{"formula": "Ba₄Ti₃O₁₀", "sg": "Fmm2", "xc": "r²SCAN", "phonon entropy Sph(50 K) [J/(mol K)]": 27, "phonon entropy Sph(100 K) [J/(mol K)]": 102, "phonon entropy Sph(200 K) [J/(mol K)]": 257, "phonon entropy Sph(298 K) [J/(mol K)]": 384, "phonon entropy Sph(600 K) [J/(mol K)]": 649, "phonon entropy Sph(1000 K) [J/(mol K)]": 858}